At the r2SCAN + spin-orbit coupling level, electron carriers in AgC3N2H6S (#2) shows a Seebeck coefficient (1e+18 cm⁻³ doping, 300 K) of -531 uV/K, a Seebeck coefficient (1e+19 cm⁻³ doping, 300 K) of -334 uV/K, a Seebeck coefficient (1e+20 cm⁻³ doping, 300 K) of -151 uV/K and a Seebeck coefficient (1e+21 cm⁻³ doping, 300 K) of -38 uV/K.